Simulation summary

Q: What does r²SCAN+rVV10 with HSE06 band edges give for C-type Dy2O3(110)/rhombohedral GeTe(11-20) (remark: 4f levels left out)?
A: The E_v(Dy2O3) - E_v(GeTe) is -3.09 eV and the E_c(Dy2O3) - E_c(GeTe) is 1.70 eV.

Q: What does r²SCAN with HSE06 band edges give for the S_{O} defect in quartz-type GeO2 (remark: further charges may be stable)?
A: The number of unpaired electrons per defect of charge +4 is 0.00, the number of unpaired electrons per defect of charge +3 is 1, the number of unpaired electrons per defect of charge +1 is 1 and the number of unpaired electrons per defect of charge 0 is 0.00.

Q: What does DFT (r2SCAN) give for the (100) surface of NdNi2In in Pmma (ending in NdNiIn over Ni)?
A: The workfunction is 3.37 eV.

Task: estimate the DFT (r2SCAN) result for ordered Zr0.25Ti0.75 in Pmmn.
Answer: CIELAB lightness L* 82, CIE 1976 a* coordinate 0.00, b* 1 and chroma C* 1

Task: estimate the DFT (r2SCAN) result for In2AuIrMg2Li2 in P-4m2.
Answer: spectral width of the hyperbolic regime 0.00 eV and average imaginary part of the interband relative permittivity (800–2500 nm) 27

Task: estimate the DFT (r2SCAN) result for Co5AgS8 in F-43m.
Answer: principal component of the electric field gradient at the silver site 0.00 ×10²¹ V/m²

Q: What does r²SCAN+SOC give for AlAg2 in P2/m?
A: The electronic density of states near the Fermi level (within about 0.4 eV) is 0.250 states/eV per atom.

Task: estimate the DFT (r2SCAN) result for PbAgSF in P4/nmm.
Answer: principal component of the electric field gradient at the silver site -1.50 ×10²¹ V/m², EFG asymmetry (Ag) 0.00, principal component of the electric field gradient at the lead site 8.40 ×10²¹ V/m², EFG asymmetry (Pb) 0.00, principal component of the electric field gradient at the sulfur site 2.90 ×10²¹ V/m² and EFG asymmetry (S) 0.00